Simulation summary

Task: estimate the DFT-r2SCAN result for AgBiO3 [R-3].
Answer: solar absorptivity of the opaque material 75 %, fraction of daylight transmitted by a 10-nm-thick film 61 %, width of the photon-energy range with hyperbolic dispersion 0.00 eV and average interband dielectric loss factor ε″ over the 800–2500 nm band 5.4

Q: What does DFT-r2SCAN give for Ti4IrPd [P4/mmm]?
A: The formation energy is -0.61 eV per atom.

Q: What does DFT-r2SCAN give for AgGaS2 [Pmn21]?
A: The CBM effective mass is 0.15 mₑ.

Q: What does DFT-HSE06 give for Ag2HgGeSeS3 [Cm]?
A: The theoretical E_gap is 1.04 eV.

Task: estimate the DFT-r2SCAN result for the Sc2ZnGe2(211) surface [P4/mbm].
Answer: workfunction 3.98 eV

Task: estimate the r2SCAN+rVV10 with HSE06 band edges result for cubic Mo3Si (110) deposited on orthorhombic P2O5 (100) (remark: this method failed a lab check: a barrier's change between two metals on one substrate).
Answer: electron injection barrier 3.47 eV and hole injection barrier 4.14 eV

Task: estimate the DFT-r2SCAN result for W2PdPt3 [Pmm2].
Answer: W 5d orbital occupancy per atom 4.9, W 5d-band center vs. E_F (occupied states) -3.35 eV, Pd 4d orbital occupancy per atom 9.2, Pd 4d-band center vs. E_F (occupied states) -3.83 eV, Pt 5d orbital occupancy per atom 8.8 and Pt 5d-band center vs. E_F (occupied states) -4.28 eV

Task: estimate the r2SCAN+rVV10 result for RbHoGeS3 [P21/m] (remark: 4f levels left out).
Answer: energy above the hull (EAH) 36 meV per atom and crystallographic density D_x 4.25 g/cm³

Q: What does r2SCAN with HSE06 band edges give for interstitial H in K2ZrGe2O7 [C2/c] (in the growth that favours it most)?
A: The midgap formation energy is 0.30 eV.

Q: What does DFT-r2SCAN give for Zn4Se3S [R3m]?
A: The formation energy is -0.87 eV per atom.

Q: What does DFT-r2SCAN give for the CaGeO3 perovskite(100) surface [Pnma] (outermost layer 2 O, subsurface Ca, from the bulk band edges)?
A: The valence band maximum below the vacuum level is 7.17 eV.

Task: estimate the HSE06 + SOC result for the interface of GaAs with Si0.03125Ge0.90625Sn0.0625, strained to Ge (110).
Answer: valence band offset ΔE_v (positive if lower in Si0.03125Ge0.90625Sn0.0625) -0.685 eV, theoretical E_g(GaAs) 1.306 eV and theoretical E_g(Si0.03125Ge0.90625Sn0.0625) 0.537 eV